Simulation summary

Crystal	Symmetry	Case	Theory	Result
CaFeOS	Cmc2$_{1}$, #36	-	GAM	largest spin moment on one atom 3.381 μB
LiCaAlN2	P21/c	-	HSE06	theoretical least direct gap 4.04 eV; theoretical band gap with spin-orbit coupling 4.02 eV
SrBi6O4(PO4)4	P-1	at 300 K	r²SCAN	cubic forces at classical thermal displacements percent of harmonic 13; four phonon percent of heat carrying phonons scattering 15; tunnelling percent of conductivity 36
K2GeSeS2	C2/m	-	r²SCAN+rVV10	energy of formation -1.08 eV per atom